Calculated properties

With r2SCAN+rVV10, we obtain for NaPuGe₂Br₈ (space group #10) a site moments (Pu) of 4.80 μB.
Calculations on Pm-3m PbTiO3(110) on Pnma LaGaO3(100) with r2SCAN+rVV10 yield a work of separation of 2.93 J/m², a shortest distance across of 1.91 Å and an interface dipole of -0.0318 eV.
Calculations on In6PSb5 (space group C222) with Hartree-Fock yield a volume of 34.5 Å³ per atom.
With r2SCAN+rVV10, we obtain for a film of I4/mmm In (110) on Fm3̄m NbN (100), fit 2 a work of separation of 1.15 J/m², a shortest distance across of 2.51 Å and a contact potential of 0.892 eV.
With r2SCAN, we obtain for V₂WMo₅ (space group #139) a unscreened plasma energy of free electrons of 6.93 eV, a lowest plasmon of 11.03 eV, a plasmonic quality −ε1/ε2 at 633 nm of 0.09, a sunlight absorbed by an opaque piece of 34 %, a daylight through a 10 nm film of 16 % and a width of hyperbolic range of 0.00 eV.
With r2SCAN + spin-orbit coupling, we obtain for NaMnAsO₄ (space group #62) a magnetic anisotropy constant of 0.043 MJ/m³ and a magnetic anisotropy energy of 0.024 meV per magnetic atom.
With r2SCAN+rVV10, we obtain for C₃H₉SBr (space group #11) a mean Bader charge (C) of -0.19 e, a mean Bader charge (H) of 0.11 e, a mean Bader charge (S) of 0.37 e and a mean Bader charge (Br) of -0.77 e.
Calculations on CTAS (Ca₃Al₃TaSi₂O₁₄) with HSE06 yield a theoretical band gap of 6.43 eV.